{"compound": "Yb3Pd2Ga9", "space_group": "#71", "method": "r2SCAN", "shear modulus G [GPa]": 55.5, "Young's modulus E [GPa]": 138, "negative ratio of transverse to axial strain": 0.24, "calculated density [g/cm³]": 9.00, "bulk modulus (K) [GPa]": 87.3, "elastic anisotropy (universal index)": 0.20}